Computed values

alpha′-Ag3In in Pm-3m; SevenNet-0 (machine-learned potential); unit cell volume: 76.13 Å³; number of formula units Z: 1
BaScS2F in P4/mmm; r2SCAN meta-GGA; unit cell volume: 108.3 Å³; number of atoms in the cell: 5
RuNb3CrN5 in Imm2; DFT (PBEsol); unit cell volume: 200.0 Å³; number of formula units Z: 2
Sc2InN3 in Immm; DFT (PBE); unit cell volume: 143.9 Å³; number of formula units Z: 2
antimony selenobromide in P3m1; r²SCAN+rVV10; cell volume V (Z = 1): 89.49 Å³; volume per atom: 29.83 Å³
AgScPBr in R3m; r2SCAN meta-GGA; volume of the conventional unit cell (hexagonal axes): 274.4 Å³; number of formula units Z: 3
Li in Im-3m; DFT (PBEsol); volume of the unit cell (2 atoms): 40.15 Å³; volume per atom: 20.07 Å³
LiIn in Pm-3m; MACE-MPA-0 (machine-learned potential); conventional cell volume (2 atoms): 39.08 Å³
Ta2Nb10RhAu3 in Pmmm; r2SCAN meta-GGA; volume of the conventional unit cell: 281.1 Å³; number of atoms in the cell: 16
cubic double perovskite Ba2BiTaO6; DFT (PBE); volume of the unit cell (Z = 4): 650.9 Å³
KIBr2 in P63/mmc; PET-MAD-S 1.6+D3(BJ) (machine-learned potential) (remark: doubtful: it relaxed to a cell whose proportions differ from the given one's by over 8%); unit cell volume (8 atoms): 368.4 Å³; volume per atom: 46.05 Å³
Ta3Nb2CrC6 in P3m1; DFT (PBEsol); conventional cell volume: 127.0 Å³; number of atoms in the cell: 12
8H-SiC in P63mc; PET-OMat-S (machine-learned potential); unit-cell volume: 167.7 Å³; number of atoms in the cell: 16
MgMn2Ni3As3 in Imm2; r2SCAN meta-GGA; conventional cell volume: 270.2 Å³; number of atoms in the cell: 18
NbVO4 in P2/c; r²SCAN+U; cell volume (Z = 2): 131.2 Å³
TlAsF6 in R-3m; MS0; conventional cell volume (hexagonal axes): 378.5 Å³; number of atoms in the cell: 24; volume per atom: 15.77 Å³